Computed values

Te2O5 (P21), (001) surface, ending in O over Te, from the bulk band edges by HSE06 → surface electron affinity χ 5.1 eV
SnBrCl (Pnma), (001) surface, ending in Br over Sn, from the bulk band edges by r²SCAN+rVV10 → surface electron affinity χ 3.8 eV